Computed values

Compound  Space group  Case  Functional  Result
NbP2O7  P21, #4  at T = 600 K  r2SCAN  lattice thermal conductivity along the a axis 1.6 W/m-K; LTC along the b-axis 1.3 W/m-K; lattice thermal conductivity along the c axis 1.4 W/m-K
La2ScCrS6  P21/c  at 600 K  r2SCAN  lattice thermal conductivity κ_L 1.5 W/m-K; κ_lat without phonon-isotope scattering 1.5 W/m-K; lattice thermal conductivity κ_L for 100 nm grains 1.3 W/m-K; lattice thermal diffusivity α_L 0.80 mm²/s; isochoric volumetric heat capacity 1.87 MJ/(m³ K); heat-capacity-weighted mean anharmonic linewidth relative to frequency (%) 4.1
Zn3SeS2  Cc, #9  at T = 600 K  r2SCAN  lattice thermal conductivity along the a axis 8.2 W/m-K; LTC along the b-axis 7.2 W/m-K; lattice thermal conductivity along the c axis 8.2 W/m-K
Ag2FeGaO4  P-3m1, #164  at T = 600 K  r2SCAN+U  lattice thermal conductivity κ_L 9.3 W/m-K; κ_lat without phonon-isotope scattering 9.4 W/m-K; lattice thermal conductivity κ_L for 100 nm grains 7.0 W/m-K; lattice thermal diffusivity α_L 2.9 mm²/s; isochoric volumetric heat capacity 3.19 MJ/(m³ K); heat-capacity-weighted mean anharmonic linewidth relative to frequency (%) 3.9
OsSbS  P21/c, #14  at T = 300 K  r2SCAN  lattice thermal conductivity κ_L 28 W/m-K; κ_lat without phonon-isotope scattering 29 W/m-K; lattice thermal conductivity κ_L for 100 nm grains 13 W/m-K; lattice thermal diffusivity α_L 14 mm²/s; isochoric volumetric heat capacity 1.99 MJ/(m³ K); heat-capacity-weighted mean anharmonic linewidth relative to frequency (%) 0.30
Ca3CuIrO6  C2/c, #15  at T = 600 K  r2SCAN  lattice thermal conductivity κ_L 1.8 W/m-K; κ_lat without phonon-isotope scattering 1.8 W/m-K; lattice thermal conductivity κ_L for 100 nm grains 1.7 W/m-K; lattice thermal diffusivity α_L 0.57 mm²/s; isochoric volumetric heat capacity 3.19 MJ/(m³ K); heat-capacity-weighted mean anharmonic linewidth relative to frequency (%) 6.7
PdSe2O5  C2/c, #15  at T = 300 K  r2SCAN+rVV10  lattice thermal conductivity κ_L 3.7 W/m-K; κ_lat without phonon-isotope scattering 3.7 W/m-K; lattice thermal conductivity κ_L for 100 nm grains 2.7 W/m-K; lattice thermal diffusivity α_L 1.7 mm²/s; isochoric volumetric heat capacity 2.18 MJ/(m³ K); heat-capacity-weighted mean anharmonic linewidth relative to frequency (%) 1.9
Ba2Ca2Sb2O  I4/mmm, #139  at T = 300 K  r2SCAN+rVV10  lattice thermal conductivity κ_L 3.4 W/m-K; κ_lat without phonon-isotope scattering 3.4 W/m-K; lattice thermal conductivity κ_L for 100 nm grains 2.2 W/m-K; lattice thermal diffusivity α_L 2.5 mm²/s; isochoric volumetric heat capacity 1.32 MJ/(m³ K); heat-capacity-weighted mean anharmonic linewidth relative to frequency (%) 3.0
CuZn2(PO4)2  P-1, #2  at T = 600 K  r2SCAN  lattice thermal conductivity κ_L 3.5 W/m-K; κ_lat without phonon-isotope scattering 3.5 W/m-K; lattice thermal conductivity κ_L for 100 nm grains 2.7 W/m-K; lattice thermal diffusivity α_L 1.1 mm²/s; isochoric volumetric heat capacity 3.28 MJ/(m³ K); heat-capacity-weighted mean anharmonic linewidth relative to frequency (%) 4.0
SrLaCrO4  I4mm, #107  at T = 600 K  r2SCAN+U  lattice thermal conductivity along the a axis 3.1 W/m-K; LTC along the b-axis 3.1 W/m-K; lattice thermal conductivity along the c axis 3.0 W/m-K
RuSeS  P213, #198  at T = 600 K  r2SCAN  lattice thermal conductivity κ_L 10 W/m-K; κ_lat without phonon-isotope scattering 10 W/m-K; lattice thermal conductivity κ_L for 100 nm grains 6.8 W/m-K; lattice thermal diffusivity α_L 4.1 mm²/s; isochoric volumetric heat capacity 2.46 MJ/(m³ K); heat-capacity-weighted mean anharmonic linewidth relative to frequency (%) 0.74
pseudocubic CdIn2Se4  -  at T = 600 K  r2SCAN+rVV10  lattice thermal conductivity along the a axis 2.1 W/m-K; LTC along the b-axis 2.1 W/m-K; lattice thermal conductivity along the c axis 1.4 W/m-K
GeTe  Pnma  at 600 K  r2SCAN+rVV10  lattice thermal conductivity along the a axis 0.45 W/m-K; LTC along the b-axis 2.6 W/m-K; lattice thermal conductivity along the c axis 1.1 W/m-K
ordered Bi2Te2.5S0.5  Cm, #8  at T = 300 K  r2SCAN+rVV10  lattice thermal conductivity along the a axis 0.48 W/m-K; LTC along the b-axis 1.4 W/m-K; lattice thermal conductivity along the c axis 1.3 W/m-K
SnP2O7  P-1, #2  at T = 300 K  r2SCAN  lattice thermal conductivity along the a axis 4.2 W/m-K; LTC along the b-axis 3.7 W/m-K; lattice thermal conductivity along the c axis 3.2 W/m-K
Ba3AlAs3  Cmce, #64  at T = 600 K  r2SCAN+rVV10  lattice thermal conductivity κ_L 0.63 W/m-K; κ_lat without phonon-isotope scattering 0.63 W/m-K; lattice thermal conductivity κ_L for 100 nm grains 0.54 W/m-K; lattice thermal diffusivity α_L 0.50 mm²/s; isochoric volumetric heat capacity 1.26 MJ/(m³ K); heat-capacity-weighted mean anharmonic linewidth relative to frequency (%) 5.2